First-principles data

formula, functional, barrier height for holes going from ZnS to TiNiSn [eV], barrier height for electrons going from TiNiSn to ZnS [eV]
film of cubic ZnS(110) on TiNiSn(110), r2SCAN+rVV10 with HSE06 band edges, -1.68, 1.12